Crystal, Space group, Theory, Fastest spin-wave speed [km s⁻¹]
monoclinic Mn₂Sr₄O₇, P2₁/c, DFT (r2SCAN), 16